compound  space group  theory  result
BiInS2  P63/mmc  r2SCAN+rVV10  magnetic moment per formula unit 0.00 μB
LiAgCdO2  C2/m, monoclinic  r2SCAN+rVV10  total magnetic moment 0.00 μB per formula unit